Simulation summary

We ran r²SCAN+U on Cu3MgCo4O12 (No. 204) and found that its mean Bader atomic volume of copper is 8.3 Å3, its mean Bader atomic volume of magnesium is 5.3 Å3, its mean Bader atomic volume of cobalt is 6.8 Å3 and its mean Bader atomic volume of oxygen is 9.8 Å3.

When CaInMoF6 (No. 163) is calculated with r²SCAN+U, the mean Bader atomic volume of calcium is 12.2 Å3, the mean Bader atomic volume of indium is 30.6 Å3, the mean Bader atomic volume of molybdenum is 13.3 Å3 and the mean Bader atomic volume of fluorine is 17.5 Å3.

We ran r2SCAN on Pd6CuAl (No. 123) and found that its mean Bader atomic volume of palladium is 16.1 Å3, its mean Bader atomic volume of copper is 11.4 Å3 and its mean Bader atomic volume of aluminum is 6.8 Å3.

We ran r2SCAN on Y2IrAgC (No. 123) and found that its mean Bader atomic volume of yttrium is 15.4 Å3, its mean Bader atomic volume of iridium is 25.8 Å3, its mean Bader atomic volume of silver is 28.4 Å3 and its mean Bader atomic volume of carbon is 11.9 Å3.

We ran r2SCAN on Ag2PdRuF8 (No. 2) and found that its mean Bader atomic volume of silver is 18.9 Å3, its mean Bader atomic volume of palladium is 19.1 Å3, its mean Bader atomic volume of ruthenium is 10.6 Å3 and its mean Bader atomic volume of fluorine is 13.3 Å3.

When YMgGa3 (No. 63) is calculated with r2SCAN, the mean Bader atomic volume of yttrium is 16.9 Å3, the mean Bader atomic volume of magnesium is 7.4 Å3 and the mean Bader atomic volume of gallium is 26.1 Å3.

When MgGaBr3 (No. 62) is calculated with r²SCAN+rVV10, the mean Bader atomic volume of magnesium is 5.9 Å3, the mean Bader atomic volume of gallium is 25.1 Å3 and the mean Bader atomic volume of bromine is 35.2 Å3.

We ran r²SCAN+U+rVV10 on AgFe2Br6Cl2 (No. 2) and found that its mean Bader atomic volume of silver is 17.9 Å3, its mean Bader atomic volume of iron is 12.3 Å3, its mean Bader atomic volume of bromine is 35.2 Å3 and its mean Bader atomic volume of chlorine is 34.3 Å3.

When SrLuAgS3 (No. 12) is calculated with r2SCAN, the mean Bader atomic volume of silver is 20.1 Å3, the mean Bader atomic volume of strontium is 18.7 Å3, the mean Bader atomic volume of lutetium is 13.9 Å3 and the mean Bader atomic volume of sulfur is 27.7 Å3.

We ran r²SCAN+rVV10 on Cs2SiTe2Se (No. 12) and found that its mean Bader atomic volume of cesium is 41.3 Å3, its mean Bader atomic volume of silicon is 13.3 Å3, its mean Bader atomic volume of tellurium is 56.2 Å3 and its mean Bader atomic volume of selenium is 40.8 Å3.

We ran r²SCAN+rVV10 on Cs4Zr6BBr17 (No. 113) and found that its mean Bader atomic volume of cesium is 38.8 Å3, its mean Bader atomic volume of zirconium is 14.1 Å3, its mean Bader atomic volume of boron is 17.4 Å3 and its mean Bader atomic volume of bromine is 35.8 Å3.

When Ag7Al3 (No. 6) is calculated with r2SCAN, the mean Bader atomic volume of silver is 18.4 Å3 and the mean Bader atomic volume of aluminum is 12.5 Å3.

When BaCu8P4 (No. 87) is calculated with r2SCAN, the mean Bader atomic volume of barium is 25.8 Å3, the mean Bader atomic volume of copper is 12.0 Å3 and the mean Bader atomic volume of phosphorus is 18.9 Å3.

We ran r²SCAN+rVV10 on Ba4OI6 (P63mc) and found that its mean Bader atomic volume of barium is 27.8 Å3, its mean Bader atomic volume of oxygen is 17.8 Å3 and its mean Bader atomic volume of iodine is 49.8 Å3.

When ordered La3Sn0.5Ge0.5 (No. 123) is calculated with r2SCAN, the mean Bader atomic volume of lanthanum is 28.1 Å3, the mean Bader atomic volume of tin is 41.1 Å3 and the mean Bader atomic volume of germanium is 35.5 Å3.

When ScMg2ZrAg2Au2 (P-4m2) is calculated with r2SCAN, the mean Bader atomic volume of scandium is 11.4 Å3, the mean Bader atomic volume of magnesium is 6.0 Å3, the mean Bader atomic volume of zirconium is 14.7 Å3, the mean Bader atomic volume of silver is 25.0 Å3 and the mean Bader atomic volume of gold is 30.6 Å3.

We ran r2SCAN on MgGa6Al2 (No. 15) and found that its mean Bader atomic volume of magnesium is 7.5 Å3, its mean Bader atomic volume of gallium is 21.8 Å3 and its mean Bader atomic volume of aluminum is 12.7 Å3.

When La2Pt4GaAl (No. 164) is calculated with r2SCAN, the mean Bader atomic volume of lanthanum is 21.2 Å3, the mean Bader atomic volume of platinum is 25.3 Å3, the mean Bader atomic volume of gallium is 14.7 Å3 and the mean Bader atomic volume of aluminum is 8.1 Å3.

When YFeGa (No. 12) is calculated with r2SCAN, the mean Bader atomic volume of yttrium is 17.0 Å3, the mean Bader atomic volume of iron is 18.1 Å3 and the mean Bader atomic volume of gallium is 23.1 Å3.

We ran r2SCAN on Ni7AlAs2Te2 (No. 139) and found that its mean Bader atomic volume of nickel is 12.8 Å3, its mean Bader atomic volume of aluminum is 5.5 Å3, its mean Bader atomic volume of arsenic is 19.7 Å3 and its mean Bader atomic volume of tellurium is 24.0 Å3.

When SrLaMgTaO6 (No. 216) is calculated with r2SCAN, the mean Bader atomic volume of strontium is 16.0 Å3, the mean Bader atomic volume of lanthanum is 18.7 Å3, the mean Bader atomic volume of magnesium is 4.2 Å3, the mean Bader atomic volume of tantalum is 8.4 Å3 and the mean Bader atomic volume of oxygen is 13.1 Å3.

We ran r²SCAN+rVV10 on Ca2SnSb4 (No. 115) and found that its mean Bader atomic volume of calcium is 15.0 Å3, its mean Bader atomic volume of tin is 29.6 Å3 and its mean Bader atomic volume of antimony is 37.4 Å3.

When C8H7KO2S (No. 14) is calculated with r²SCAN+rVV10, the mean Bader atomic volume of potassium is 20.3 Å3, the mean Bader atomic volume of hydrogen is 6.3 Å3, the mean Bader atomic volume of carbon is 9.9 Å3, the mean Bader atomic volume of oxygen is 15.7 Å3 and the mean Bader atomic volume of sulfur is 32.4 Å3.

When Ba5In2Sn (No. 140) is calculated with r2SCAN, the mean Bader atomic volume of barium is 37.0 Å3, the mean Bader atomic volume of indium is 50.9 Å3 and the mean Bader atomic volume of tin is 70.3 Å3.

When MgIn2Se4 (Fd-3m) is calculated with r²SCAN+rVV10, the mean Bader atomic volume of magnesium is 7.1 Å3, the mean Bader atomic volume of indium is 16.4 Å3 and the mean Bader atomic volume of selenium is 34.9 Å3.

We ran r2SCAN on Ag5Al (No. 10) and found that its mean Bader atomic volume of silver is 17.8 Å3 and its mean Bader atomic volume of aluminum is 12.2 Å3.

We ran r²SCAN+rVV10 on α-Cs2CdI4 and found that its mean Bader atomic volume of cesium is 41.5 Å3, its mean Bader atomic volume of cadmium is 22.4 Å3 and its mean Bader atomic volume of iodine is 56.2 Å3.

We ran r2SCAN on TiHg (No. 123) and found that its mean Bader atomic volume of titanium is 12.5 Å3 and its mean Bader atomic volume of mercury is 24.7 Å3.

When CaPt2AlSn (P4/nmm) is calculated with r2SCAN, the mean Bader atomic volume of calcium is 14.0 Å3, the mean Bader atomic volume of platinum is 29.3 Å3, the mean Bader atomic volume of aluminum is 7.3 Å3 and the mean Bader atomic volume of tin is 21.3 Å3.

We ran r2SCAN on Ni4PdN (No. 15) and found that its mean Bader atomic volume of nickel is 10.3 Å3, its mean Bader atomic volume of palladium is 15.4 Å3 and its mean Bader atomic volume of nitrogen is 7.4 Å3.

When Zn4Ga2Al3 (No. 156) is calculated with r2SCAN, the mean Bader atomic volume of zinc is 15.9 Å3, the mean Bader atomic volume of gallium is 17.7 Å3 and the mean Bader atomic volume of aluminum is 14.8 Å3.

We ran r2SCAN on PtSbP (P21/c) and found that its mean Bader atomic volume of platinum is 20.4 Å3, its mean Bader atomic volume of antimony is 21.5 Å3 and its mean Bader atomic volume of phosphorus is 17.4 Å3.